Computed values

Formula & Theory & Remark & Result \\
\hline
Im-3m Ta(110) on P6/mmm ThIr5(10-10) & r²SCAN+rVV10 & - & interface separation energy 5.59 J/m^2; shortest interatomic distance across the interface 2.39 Å; contact potential difference Φ(Ta) − Φ(ThIr5) -0.69 eV \\
Mg2GeO4 (111) [Fd-3m] on MgBe2N2 (0001) [P-3m1] & r²SCAN+rVV10 & - & interface separation energy 1.67 J/m^2; shortest interatomic distance across the interface 1.64 Å; interface dipole potential step ΔV -1.58 eV \\
NaCl (100) [Fm-3m] on RbHoS2 (10-11) [R-3m] & r²SCAN+rVV10 & - & interface separation energy 0.236 J/m^2; shortest interatomic distance across the interface 2.74 Å; interface dipole potential step ΔV 0.521 eV \\
GeSe (100) [Pnma] on BeSiN2 (120) [Pna21] & r²SCAN+rVV10 & - & interface separation energy 1.15 J/m^2; shortest interatomic distance across the interface 2.00 Å; interface dipole potential step ΔV -0.116 eV \\
LaSe (100) [Fm-3m] on SiGe (110) [F-43m] & r²SCAN+rVV10 & this method failed a lab check: work of separation & interface separation energy 1.60 J/m^2 \\
V3Ge (110) [Pm-3n] on Mg2Sn (110) [Fm-3m] & r²SCAN+rVV10 & this method failed a lab check: work of separation & interface separation energy 2.69 J/m^2 \\
Pm-3m YbIn(100) on Pnna GeAsSe(001) & r²SCAN+rVV10 & this method failed a lab check: work of separation & interface separation energy 2.27 J/m^2 \\
YH2 (111) [Fm-3m] on TaN (100) [Fm-3m] & r²SCAN+rVV10 & - & interface separation energy 2.18 J/m^2; shortest interatomic distance across the interface 1.90 Å; contact potential difference Φ(YH2) − Φ(TaN) -0.14 eV \\
KPrTe2 (10-14) [R-3m] on AlP (110) [F-43m] & r²SCAN+rVV10 & - & interface separation energy 0.39 J/m^2; shortest interatomic distance across the interface 2.73 Å; interface dipole potential step ΔV -0.53 eV \\
InBr (010) [Cmcm] on SnTe (100) [Fm-3m] & r²SCAN+rVV10 & - & interface separation energy 0.414 J/m^2; shortest interatomic distance across the interface 3.43 Å; interface dipole potential step ΔV -0.278 eV \\
PtAl (100) [P213] on Mn2Au (001) [I4/mmm] & r²SCAN+rVV10 & - & interface separation energy 3.52 J/m^2; shortest interatomic distance across the interface 2.54 Å; contact potential difference Φ(PtAl) − Φ(Mn2Au) 0.65 eV \\
BN (0001) [P63/mmc] on CeO2 (111) [Fm-3m] & r²SCAN+rVV10 & - & interface separation energy 0.377 J/m^2; shortest interatomic distance across the interface 1.55 Å; interface dipole potential step ΔV 0.739 eV \\
V2GaC (0001) [P63/mmc] on Ti2GaN (0001) [P63/mmc] & r²SCAN+rVV10 & - & interface separation energy 5.48 J/m^2; shortest interatomic distance across the interface 2.75 Å; contact potential difference Φ(V2GaC) − Φ(Ti2GaN) -0.577 eV \\
Ta2N (10-10) [P-31m] on CoSi2 (110) [Fm-3m] & r²SCAN+rVV10 & - & interface separation energy 3.56 J/m^2; shortest interatomic distance across the interface 2.02 Å; contact potential difference Φ(Ta2N) − Φ(CoSi2) -0.747 eV \\
ZnTiO3 (10-14) [R-3] on ZnWO4 (110) [P2/c] & r²SCAN+rVV10 & - & interface separation energy 1.40 J/m^2; shortest interatomic distance across the interface 2.10 Å; interface dipole potential step ΔV -0.348 eV \\
Fd-3m MgCu2(111) on R-3m BaTiF6(11-20) & r²SCAN+rVV10 & this method failed a lab check: work of separation & interface separation energy 0.85 J/m^2 \\
TiAl3 (112) [I4/mmm] on Bi2Ru2O7 (100) [Fd-3m] & r²SCAN+rVV10 & - & interface separation energy 3.44 J/m^2; shortest interatomic distance across the interface 1.76 Å \\
P-4m2 AlInAs2(112) [zincblende (110)] on F-43m InSb(110) & r²SCAN+rVV10 & - & interface separation energy 0.627 J/m^2; shortest interatomic distance across the interface 2.65 Å; interface dipole potential step ΔV 0.231 eV \\
P63mc CdSe(0001)B on R-3m Bi2Te2Se(0001), fit 2 & r²SCAN+rVV10 & - & interface separation energy 0.412 J/m^2; shortest interatomic distance across the interface 3.20 Å; interface dipole potential step ΔV 0.495 eV \\
W (110) [Im-3m] on K (110) [Im-3m] & r²SCAN+rVV10 & - & interface separation energy 1.18 J/m^2; shortest interatomic distance across the interface 3.23 Å; contact potential difference Φ(W) − Φ(K) 2.78 eV \\
TaO2 (100) [P42/mnm] on BN (110) [F-43m] & r²SCAN+rVV10 & this method failed a lab check: work of separation & interface separation energy 1.60 J/m^2 \\
Ba3In2O6 (001) [I4/mmm] on Th3P4 (100) [I-43d] & r²SCAN+rVV10 & - & interface separation energy 1.51 J/m^2; shortest interatomic distance across the interface 2.11 Å \\
Mo2GaC (0001) [P63/mmc] on MgS (100) [Fm-3m] & r²SCAN+rVV10 & this method failed a lab check: work of separation & interface separation energy 1.78 J/m^2 \\
I-42d CuGaS2(110) on F-43m ZnS(110) & r²SCAN+rVV10 & - & interface separation energy 1.31 J/m^2; shortest interatomic distance across the interface 2.28 Å; interface dipole potential step ΔV 0.164 eV \\
Fd-3m CoCr2O4(100) on Cmcm SnSe(010) & r²SCAN+rVV10 & - & interface separation energy 0.95 J/m^2; shortest interatomic distance across the interface 2.18 Å; interface dipole potential step ΔV 0.50 eV \\
Mg2Si (111) [Fm-3m] on La2O3 (0001) [P-3m1] & r²SCAN+rVV10 & - & interface separation energy 0.96 J/m^2; shortest interatomic distance across the interface 2.01 Å; interface dipole potential step ΔV 0.56 eV \\
TiN (100) [Fm-3m] on AgInTe2 (001) [I-42d] & r²SCAN+rVV10 & this method failed a lab check: work of separation & interface separation energy 0.81 J/m^2 \\
MgGeP2 (110) [I-42d] on AgAlS2 (110) [I-42d], coincidence cell 3 & r²SCAN+rVV10 & - & interface separation work (W_sep) 0.96 J/m^2; shortest interatomic distance across the interface 2.14 Å; interfacial dipole shift -0.19 eV \\
CoSi (110) [P213] on PbTi3O7 (100) [P21/m] & r²SCAN+rVV10 & this method failed a lab check: work of separation & interface separation energy 0.83 J/m^2 \\
MgB2 (0001) [P6/mmm] on La (0001) [P63/mmc] & r²SCAN+rVV10 & - & interface separation energy 3.99 J/m^2; shortest interatomic distance across the interface 2.52 Å; contact potential difference Φ(MgB2) − Φ(La) 2.37 eV \\
GaSe (0001) [P-6m2] on SnSb2Te4 (0001) [R-3m] & r²SCAN+rVV10 & - & interface separation energy 0.218 J/m^2; shortest interatomic distance across the interface 3.74 Å; interface dipole potential step ΔV -0.0225 eV \\
Pnma PtSi(100) on P63mc MoN(10-11), fit 2 & r²SCAN+rVV10 & - & interface separation energy 3.18 J/m^2; shortest interatomic distance across the interface 1.73 Å; contact potential difference Φ(PtSi) − Φ(MoN) 1.22 eV \\